Compound	Symmetry	Theory	Mean electron mass [m_e]
monoclinic MgBi$_4$O$_9$	P2/c, #13	r²SCAN, without spin-orbit coupling, over all directions	0.98
CsLuP2Se7	C2	r²SCAN+rVV10	0.51
cubic PdCsCl$_3$	Pm$\bar{3}$m, #221	r²SCAN+rVV10	0.55
monoclinic Cd$_2$ZnMgS$_2$Se$_2$	Pm, #6	LDA	0.11